DFT results

BiCs3O3 (110) surface (P213, cubic), outermost layer O, subsurface CsO2, from the bulk band edges by HSE06 -> surface ionization potential 4.66 eV
InIrTi4 (C2/m, monoclinic) by r2SCAN -> unscreened Drude plasma frequency ħω_p 3.10 eV, lowest unscreened intraband plasma energy over electric-field directions 1.96 eV, first (lowest) plasmon energy 15.04 eV, solar absorptance of an opaque sample 42 %, visible light transmittance of a 10 nm film 20 %, hyperbolic bandwidth 0.00 eV
CuPd12Sc3 (P4/mmm, tetragonal) by r2SCAN -> Fermi-level DOS projected onto Sc 3d orbitals (per eV per Sc atom) 0.50, Fermi-level DOS projected onto Pd 4d orbitals (per eV per Pd atom) 0.72, Fermi-level DOS projected onto Cu 3d orbitals (per eV per Cu atom) 0.40
B2Eu3O6 (C2/c, monoclinic), temp. 300 K by r2SCAN -> lattice thermal conductivity κL of an individual 100 nm crystallite along the a axis 2.0 W/m-K, lattice contribution to the thermal conductivity along b within one grain of size 100 nm 2.1 W/m-K, lattice contribution to the thermal conductivity along c within one grain of size 100 nm 1.9 W/m-K
La2PbSb2Te3 (P4/nmm, tetragonal) by r2SCAN+rVV10 -> total magnetic moment per atom 0.00 μ_B/atom
double perovskite AlO6Sr2Ta, +3% biaxial strain parallel to (110) by HSE06+BSE -> lowest direct exciton binding energy 0.599 eV, real part of the complex refractive index at 589 nm with excitonic effects 2.123
Pb3V2O8 (R-3m) by r2SCAN+SOC -> spin splitting of the valence band 0.00 meV, linear-in-k valence-band spin-splitting parameter 0.00 eV Å, magnitude of the conduction-band spin splitting 0.00 meV, linear spin-splitting coefficient of the conduction band 0.00 eV Å
P21 HfZrO4(001) [ferroelectric hafnia (100)] on P2/c ScTaO4(010) by r2SCAN+rVV10 -> separation work 2.58 J/m2, d_min (film–substrate) 2.07 Å, interface dipole potential step ΔV 0.76 eV
BaCaIrAgN (Imma), -1% biaxial strain in the (001) plane by HISS+SOC -> calculated VBM–CBM gap 0.00 eV
MgSnF6 (Fm-3m), at 8 GPa by HSE06+BSE -> lowest direct exciton binding energy 2.569 eV, first bright exciton energy EX 6.299 eV, real part of the complex refractive index at 589 nm with excitonic effects 1.428
O2SbSrTe (Cmcm, orthorhombic) by r2SCAN -> elastic stiffness constant C44 23.3 GPa, elastic stiffness constant C55 3.7 GPa, elastic stiffness constant C66 16.6 GPa
GaMg2Rh4Si (P4/mmm, tetragonal) by r2SCAN (remark: metallic, and in good metals electrons carry most of the heat) -> κe (Wiedemann–Franz, 300 K) 190 W/m-K, B/G 1.91, P-wave velocity VP 6.08 km s⁻¹, transverse elastic wave velocity vt 3.38 km s⁻¹, average speed of sound 3.76 km s⁻¹, TD 470 K, amorphous limit of the lattice thermal conductivity 1.3 W/m-K
GaZr (I41/amd, tetragonal) by r2SCAN -> unscreened plasma frequency 3.25 eV, square root of the mean-square Fermi velocity 4.07 ×10⁵ m/s, figure of merit ρ0λ 19.7 ×10⁻¹⁶ Ω m², lowest plasma frequency ωp 2.16 eV, ħω_p (max) 3.67 eV, ρ0λ along the best axis 15.4 ×10⁻¹⁶ Ω m²
NbTe4Zr (P-3m1, trigonal), niobium-site vanadium, 1 of 4 replaced by HSE06 -> D(E) averaged from about 0.4 eV below to about 0.4 eV above EF 0.264 states/eV per atom, spin polarization around the Fermi energy 0.81 %, total spin moment per cell 3.099 μB, largest single-site spin moment (m_max) 2.523 μB
w-AlN, Si_Al-Sc_Al by r2SCAN -> binding energy of the complex (Sc_Al^× + Si_Al^• → (Sc_Al–Si_Al)^•, > 0 is attractive) 0.10 eV, binding energy of the complex (Sc_Al^× + Si_Al′ → (Sc_Al–Si_Al)′, > 0 is attractive) 0.73 eV
AlCu5Pt4 (P-1, triclinic) by r2SCAN -> shortest Pt–Al distance 2.53 Å, nearest-neighbour Cu–Cu distance 2.56 Å
LiRhSbY (F-43m, cubic) by TM -> formation energy from the elements -0.88 eV/atom
AgBa2Pd6Sb (C2/m, monoclinic) by r2SCAN -> mean atoms-in-molecules (AIM) basin volume for Ba 27.1 Å^3, mean atoms-in-molecules (AIM) basin volume for Pd 22.2 Å^3, mean atoms-in-molecules (AIM) basin volume for Ag 22.4 Å^3, mean atoms-in-molecules (AIM) basin volume for Sb 23.6 Å^3
Al3Ir4KSn (P4/nmm, tetragonal) by r2SCAN+rVV10 -> formation energy from the elements -0.73 eV/atom
sillenite-type Bi12O20Si by MS2 -> single-crystal elastic constant C33 129 GPa, single-crystal elastic constant C44 25.7 GPa, single-crystal elastic constant C66 25.7 GPa; vs observed: C44 = 24.7 GPa
Fm-3m Au(110) on R-3m SrZrN2(10-14) by r2SCAN+rVV10 with HSE06 band edges (remark: this method failed a lab check: a barrier's change between two metals on one substrate) -> barrier height ΦBn 0.556 eV, barrier height ΦBp 0.591 eV
wolframite-type MnO4W, gap: HSE06, wavelength: 193, thickness: 500 by r2SCAN with independent particles and HSE06's gap, at long wavelengths -> independent-particle refractive index in the long-wavelength limit 2.25, Δn(ω→0) in the IPA 0.193; vs observed: refractive index = 2.22 (huebnerite, at 589 nm), size of the birefringence = 0.13 (hübnerite, single crystal, at 589 nm)
SrHfN2 (I-42d) by r2SCAN -> hole effective mass in the ab plane 1.1 m₀, hole effective mass along [001] 5.6 m₀
BaBe2O7Si2 (Pmn21, orthorhombic) by r2SCAN -> total (electronic + ionic) dielectric constant 9.2